Calculated properties

trigonal SrMg2Bi2 (P-3m1) by r²SCAN+rVV10 → mean on site force constant (Sr) 53 N/m, mean on site force constant (Mg) 62 N/m, mean on site force constant (Bi) 87 N/m
CuMg30AlO32 (P4/mmm) by r2SCAN meta-GGA → mean on site force constant (Cu) 59 N/m, mean on site force constant (Mg) 193 N/m, mean on site force constant (Al) 299 N/m, mean on site force constant (O) 201 N/m
Ag3AsS4 (Pmn21) by r2SCAN meta-GGA → mean on site force constant (Ag) 43 N/m, mean on site force constant (As) 266 N/m, mean on site force constant (S) 123 N/m
Hf6O (R-3) by r2SCAN meta-GGA → mean on site force constant (Hf) 169 N/m, mean on site force constant (O) 155 N/m
monoclinic LiLa2RuO6 (P21/c) by r2SCAN meta-GGA → mean on site force constant (Li) 50 N/m, mean on site force constant (La) 168 N/m, mean on site force constant (Ru) 580 N/m, mean on site force constant (O) 170 N/m
orthorhombic K3Cu2O4 (Cmcm) by r2SCAN meta-GGA → mean on site force constant (K) 50 N/m, mean on site force constant (Cu) 324 N/m, mean on site force constant (O) 171 N/m
monoclinic Hg3VS2F6 (C2/m) by r²SCAN+U+rVV10 → mean on site force constant (Hg) 133 N/m, mean on site force constant (V) 505 N/m, mean on site force constant (S) 176 N/m, mean on site force constant (F) 118 N/m
monoclinic GdGaGe2O7 (P21/c) by r2SCAN meta-GGA → mean on site force constant (Gd) 206 N/m, mean on site force constant (Ga) 319 N/m, mean on site force constant (Ge) 583 N/m, mean on site force constant (O) 270 N/m
rhombohedral NaTlS2 (R-3m) by r2SCAN meta-GGA → mean on site force constant (Na) 30 N/m, mean on site force constant (Tl) 92 N/m, mean on site force constant (S) 76 N/m
orthorhombic SiSeS (Ima2) by r²SCAN+rVV10 → mean on site force constant (Si) 289 N/m, mean on site force constant (Se) 156 N/m, mean on site force constant (S) 175 N/m
calcite-type CoCO3 by r²SCAN+U → mean on site force constant (Co) 169 N/m, mean on site force constant (C) 894 N/m, mean on site force constant (O) 410 N/m
orthorhombic ScSbTe3 (Pnma) by r²SCAN+rVV10 → mean on site force constant (Sc) 101 N/m, mean on site force constant (Sb) 86 N/m, mean on site force constant (Te) 86 N/m
monoclinic CrTiVSe4 (Cm) by r2SCAN meta-GGA → mean on site force constant (Cr) 142 N/m, mean on site force constant (Ti) 135 N/m, mean on site force constant (V) 125 N/m, mean on site force constant (Se) 133 N/m
monoclinic LiLaS2 (P21/c) by r2SCAN meta-GGA → mean on site force constant (Li) 49 N/m, mean on site force constant (La) 119 N/m, mean on site force constant (S) 91 N/m
monoclinic BiMnO3 (C2/c) by r²SCAN+U → mean on site force constant (Bi) 180 N/m, mean on site force constant (Mn) 290 N/m, mean on site force constant (O) 149 N/m
orthorhombic Zn2SiO5 (Imm2) by r2SCAN meta-GGA → mean on site force constant (Zn) 183 N/m, mean on site force constant (Si) 761 N/m, mean on site force constant (O) 299 N/m
monoclinic Tb2Te4O11 (C2/c) by r2SCAN meta-GGA → mean on site force constant (Tb) 214 N/m, mean on site force constant (Te) 467 N/m, mean on site force constant (O) 204 N/m
orthorhombic La2S3 (Pnma) by r²SCAN+rVV10 → mean on site force constant (La) 125 N/m, mean on site force constant (S) 92 N/m
rhombohedral NaNbO3 (R3c) by r2SCAN meta-GGA → mean on site force constant (Na) 49 N/m, mean on site force constant (Nb) 503 N/m, mean on site force constant (O) 208 N/m
melilite Sr2CoGe2O7 by r²SCAN+U → mean on site force constant (Sr) 98 N/m, mean on site force constant (Co) 219 N/m, mean on site force constant (Ge) 597 N/m, mean on site force constant (O) 235 N/m
USb (Pm-3m) by r²SCAN+rVV10 → mean on site force constant (U) 100 N/m, mean on site force constant (Sb) 98 N/m
C20H20MnN2O8 (P-1) by r²SCAN+rVV10 → mean on site force constant (N) 620 N/m, mean on site force constant (H) 233 N/m, mean on site force constant (Mn) 135 N/m, mean on site force constant (C) 802 N/m, mean on site force constant (O) 453 N/m
triclinic LaCoN3 (P-1) by r2SCAN meta-GGA → mean on site force constant (La) 132 N/m, mean on site force constant (Co) 372 N/m, mean on site force constant (N) 433 N/m
full-Heusler Rh2MnGe by r2SCAN meta-GGA → mean on site force constant (Rh) 155 N/m, mean on site force constant (Mn) 175 N/m, mean on site force constant (Ge) 125 N/m
orthorhombic SrCa3Te4 (Cmmm) by r²SCAN+rVV10 → mean on site force constant (Sr) 76 N/m, mean on site force constant (Ca) 60 N/m, mean on site force constant (Te) 72 N/m
CsNa3P4O12·4H2O (Imm2) by r2SCAN meta-GGA → mean on site force constant (Cs) 27 N/m, mean on site force constant (Na) 56 N/m, mean on site force constant (H) 279 N/m, mean on site force constant (P) 1034 N/m, mean on site force constant (O) 424 N/m
orthorhombic K2LaCl5 (Pnma) by r²SCAN+rVV10 → mean on site force constant (K) 32 N/m, mean on site force constant (La) 147 N/m, mean on site force constant (Cl) 53 N/m
trigonal CaCd2P2 (P-3m1) by r2SCAN meta-GGA → mean on site force constant (Ca) 60 N/m, mean on site force constant (Cd) 79 N/m, mean on site force constant (P) 113 N/m
IrSbS (Pca21) by r2SCAN meta-GGA → mean on site force constant (Ir) 279 N/m, mean on site force constant (Sb) 252 N/m, mean on site force constant (S) 190 N/m
PbSb2O6-type SrSb2O6 (P-31m) by r2SCAN meta-GGA → mean on site force constant (Sr) 97 N/m, mean on site force constant (Sb) 607 N/m, mean on site force constant (O) 235 N/m
orthorhombic K2TlBr3 (Immm) by r²SCAN+rVV10 → mean on site force constant (K) 32 N/m, mean on site force constant (Tl) 27 N/m, mean on site force constant (Br) 30 N/m
tetragonal Zn3WN4 (I-42m) by r2SCAN meta-GGA → mean on site force constant (Zn) 142 N/m, mean on site force constant (W) 764 N/m, mean on site force constant (N) 282 N/m